Computed values

lutetium sesquitelluride in No. 166 | rev-vdW-DF2 | strong optical absorption onset E_onset at 10 μm⁻¹: 1.815 eV | R at 589 nm: 41.04 % | n at 589 nm: 3.883 | extinction coefficient k at 589 nm: 1.582 | n at 193 nm: 1.548 | extinction coefficient k at 193 nm: 2.034
AgCl4K2Rb in No. 10 | r²SCAN | strong optical absorption onset E_onset at 10 μm⁻¹: 5.499 eV | R at 589 nm: 6.572 % | n at 589 nm: 1.690 | extinction coefficient k at 589 nm: 0.000 | n at 193 nm: 2.014 | extinction coefficient k at 193 nm: 0.432
Ag2HgSnS2Se2 in Amm2 | r²SCAN | strong optical absorption onset E_onset at 10 μm⁻¹: 1.582 eV | R at 589 nm: 26.20 % | n at 589 nm: 2.830 | n at 193 nm: 2.142 | extinction coefficient k at 193 nm: 1.593
Zr3Pd3GeSi2 in Imm2 | GGA-PBEsol | strong optical absorption onset E_onset at 10 μm⁻¹: 1.515 eV | R at 589 nm: 52.46 % | n at 589 nm: 5.336 | extinction coefficient k at 589 nm: 2.179 | n at 193 nm: 1.950 | extinction coefficient k at 193 nm: 2.786